DFT results

Formula & Space group & Case & Method & Remark & E_vac − E_CBM [eV] & experiment \\
\hline
LiLa4NiO8 & Cmmm & (110) surface, ending in half a plane of Li over La, from the bulk band edges & hybrid DFT (HSE06) & - & 0.82 & - \\
CoCrS₂Br₂ & - & 2D slab & DFT-PBEsol & - & 5.49 & - \\
MgZn₂Te₃ (010) surface & Cc & d_slab = 6.6 Å & HSE12s & - & 3.21 & - \\
PbSnSSe (010) surface & Cm & d_slab = 6.3 Å & DFT-PBEsol & - & 4.03 & - \\
CaAgSb & P63mc & (11-20) surface, ending in CaAgSb over CaAgSb, from the bulk band edges & r²SCAN+rVV10 & - & 3.25 & - \\
AgCu₂PSe₄ (110) surface & I4̄2m & top layer AgPSe₂, then Se, from the bulk band edges & hybrid DFT (HSE06) & - & 4.87 & - \\
Sr₃Mg₂Cu₂As₄ (011̄1) surface & P3̄m1 & top layer Sr (out of SrAs), then Cu, As (out of SrAs) and As, from the bulk band edges & DFT (r2SCAN) & - & 1.53 & - \\
ordered SnTe₀.₂Se₀.₈ (130) surface & I4 & top layer Sn₅TeSe₄, then Sn₅TeSe₄, from the bulk band edges & r²SCAN+rVV10 & - & 3.75 & - \\
ScCuO₂ & - & (112̄0)-oriented film, thickness ≈ 10 Å, Al substituted for the outermost Sc & HSEsol & - & 2.46 & - \\
ordered Hg₀.₅Zn₀.₅Te (102) surface & I4̄2d & top layer Te, then Hg₂Zn₂Te₂, from the bulk band edges & r²SCAN+rVV10 & - & 4.62 & - \\
SrRuO3 & P21/m & (100) surface, ending in O over Sr, from the bulk band edges & DFT (r2SCAN) & - & 3.34 & - \\
monoclinic fergusonite-type HoNbO₄ (110) surface & - & top layer HoO, then O, from the bulk band edges & DFT (r2SCAN) & 4f levels left out & 1.61 & - \\
Cu2HgSiTe2Se2 & Fmm2 & (111) surface, ending in half a plane of Hg over Se, from the bulk band edges & r²SCAN+rVV10 & - & 4.78 & - \\
Ba₃Zn₆Si₄TeO₂₀ (100) surface & C2/m & top layer 2 O, then O, from the bulk band edges & hybrid DFT (HSE06) & - & 3.55 & - \\
SrCuInSe₃ (010) surface & P2₁/m & d_slab = 8.1 Å & r²SCAN+D3(BJ)-ATM & - & 3.53 & - \\
CdSn₅O₆ & - & 2D slab, +0.8% equibiaxial in-plane strain & r²SCAN+rVV10 & doubtful & 3.23 & - \\
rock-salt CaO & Fm-3m & (110) surface, ending in CaO over CaO, from the bulk band edges & DFT (r2SCAN) & - & 0.19 & CaO (Fm-3m): surface electron affinity = 1 eV \\
NaAlF₄ (110) surface & Cmcm & d_slab = 7.1 Å & DFT (r2SCAN) & - & 1.32 & - \\
CrTe3 & P21/c & (100) surface, ending in Te over 2 Te, from the bulk band edges & hybrid DFT (HSE06) & - & 4.53 & - \\
K₂Mo₂O₇ (010) surface & P1̄ & top layer 2 O, then K, from the bulk band edges & hybrid DFT (HSE06) & - & 3.38 & - \\
Sr₅Sb₃F (112) surface & I4/mcm & top layer Sb, then Sr, from the bulk band edges & hybrid DFT (HSE06) & - & 2.44 & - \\
YPS (100) surface & Pnma & top layer P, then YS, from the bulk band edges & DFT (r2SCAN) & - & 3.92 & - \\
BeSiAsP (110) surface & Cc & top layer half a plane of As, then Be, from the bulk band edges & DFT (r2SCAN) & - & 3.75 & - \\
CsMnHP₃O₁₀ (100) surface & C2 & top layer half a plane of O, then P, O, half a plane of O and O, from the bulk band edges & r²SCAN+U & - & 7.17 & - \\
Ba₂ZnS₃ (101) surface & Pnma & top layer Ba, then 2 S and BaS, from the bulk band edges & hybrid DFT (HSE06) & - & 0.88 & - \\
In3Ga2As2Sb3 & I-4m2 & (100) surface, 4.4 Å film & DFT (r2SCAN) & - & 4.16 & - \\
CuInSeS (110) surface & I2₁2₁2₁ & top layer Se, then CuIn, from the bulk band edges & DFT (r2SCAN) & - & 4.87 & - \\
Ba₃MgGeN₄ (100) surface & Pnna & top layer 2 Ba, then 2 N and 2 N, from the bulk band edges & hybrid DFT (HSE06) & The ionisation energy lies outside the usual range, so it may be wrong & -0.79 & - \\
beta-SrCN₂ (101̄0) surface & R3̄m & d_slab = 5.7 Å & r²SCAN+SOC & - & 2.57 & - \\
2H delafossite AgAlO₂ (101̄0) surface & - & d_slab = 5.0 Å & hybrid DFT (HSE06) & - & 3.26 & - \\
AuInTe₂ & - & 2D slab & DFT-PBEsol & - & 3.94 & - \\
ZnTe (100) surface & F4̄3m & top layer half a plane of Zn, then Te, from the bulk band edges & hybrid DFT (HSE06) & - & 3.07 & ZnTe (cubic, F-43m): surface electron affinity = 3.53 eV (298 K) \\